DFT results

Calculations on Ga₄CdAs₄Se (R3m, rhombohedral) with r2SCAN with HSE06 band edges yield a p-type pinning energy E_pin(p) − E_VBM of -0.10 eV and an E_C − E_F at the n-type dopability limit of -0.31 eV.
With r2SCAN with HSE06 band edges, we obtain for A-type yttrium sesquioxide (P3̄m1, trigonal) a p-type pinning energy E_pin(p) − E_VBM of 1.52 eV and an E_C − E_F at the n-type dopability limit of 0.08 eV.